Computed values

When NbTa2 (P-3m1) is calculated with r²SCAN, the cell volume V (Z = 1) is 56.00 Å³ and the volume per atom is 18.67 Å³.
When InGa4AlAs6 (R3) is calculated with GGA-PBEsol, the cell volume V (hexagonal axes, 36 atoms) is 846.8 Å³.
We ran rigid-ion Morse (force field) on Sn2GeSiO8 (Imm2) and found that its cell volume V is 250.8 Å³, its number of formula units Z is 2 and its volume per atom is 10.45 Å³.
When TiRh3 (Pm-3m) is calculated with r²SCAN, the cell volume V (Z = 1) is 55.76 Å³.
We ran GGA-PBE on SnGe2Se3 (Cm) and found that its cell volume V is 305.0 Å³ and its number of atoms in the cell is 12.
We ran GGA-PBEsol on Zn2NF (I41/amd) and found that its cell volume V (16 atoms) is 176.9 Å³.
When YGaN2 (P4/mmm) is calculated with r²SCAN, the cell volume V (Z = 1) is 50.39 Å³ and the volume per atom is 12.60 Å³.
We ran GGA-PBEsol on SrZn5 (P6/mmm) and found that its cell volume V (6 atoms) is 106.9 Å³.
We ran r²SCAN+rVV10 on Cr3TiTe8 (R-3m) and found that its cell volume V (hexagonal axes, Z = 3) is 971.3 Å³ and its volume per atom is 26.98 Å³.
We ran PET-MAD-S 1.6 (machine-learned potential) on K2ScF5 (P4/mmm) and found that its cell volume V is 147.1 Å³ and its number of formula units Z is 1.
We ran HSEsol+SOC on Ba2SrAg (P4mm) and found that its cell volume V is 179.0 Å³ and its number of atoms in the cell is 4.
We ran GGA-PBEsol on Mg3Zn5O8 (Pm) and found that its cell volume V is 200.0 Å³, its number of atoms in the cell is 16 and its volume per atom is 12.50 Å³.
When InAl4N5 (Imm2) is calculated with PET-MAD-S 1.6 (machine-learned potential), the cell volume V (20 atoms) is 226.7 Å³ and the volume per atom is 11.34 Å³.
When Magnéli phase V5O9 is calculated with r²SCAN+U, the cell volume V (28 atoms) is 283.6 Å³ and the volume per atom is 10.13 Å³.
We ran GGA-PBEsol on RhPtNiGa (F-43m) and found that its cell volume V is 210.4 Å³ and its number of atoms in the cell is 16.
We ran LDA on MgCdGe2BiAs3 (P1) and found that its cell volume V is 208.2 Å³, its number of atoms in the cell is 8 and its volume per atom is 26.03 Å³.
We ran r²SCAN on YPt3Al5 (Pnma) and found that its cell volume V is 612.0 Å³ and its number of atoms in the cell is 36.
When CsLiReBr6 (P-31c) is calculated with r²SCAN+rVV10, the cell volume V is 634.7 Å³ and the number of atoms in the cell is 18.
We ran LDA on Na2InGaSe4 (I-4) and found that its cell volume V is 437.1 Å³ and its number of formula units Z is 2.
We ran r²SCAN on perovskite MnVO3 (Pnma) and found that its cell volume V (Z = 4) is 214.4 Å³.
When InTaAs2Cl2 (Pm) is calculated with PBE+D3(BJ), the cell volume V is 153.7 Å³ and the number of formula units Z is 1.
When HfTaNbIr (F-43m) is calculated with HSEsol+SOC, the cell volume V is 269.6 Å³ and the number of atoms in the cell is 16.
We ran r²SCAN+rVV10 on KNaNb2Se4 (P-3m1) and found that its cell volume V is 170.5 Å³, its number of atoms in the cell is 8 and its volume per atom is 21.31 Å³.
When BaSiBi (C2/m) is calculated with r²SCAN, the cell volume V (Z = 4) is 406.6 Å³.